cubic Ca3GaO in Pm-3m, #221 by r²SCAN → unit cell volume 108.7 Å³, number of atoms in the cell 5
trigonal VZrCN in P3m1, #156 by GGA-PBEsol → unit cell volume (4 atoms) 42.30 Å³